Computed values

Formula  Space group  Functional  Frequency of the softest polar mode [1/cm]
triclinic copper tungstate  P-1  derived from displacements and Berry phases for the dielectric response (r²SCAN+U)  114
Co(VO)2(PO4)2  P21/c  derived from displacements and Berry phases for the dielectric response (r²SCAN+U)  156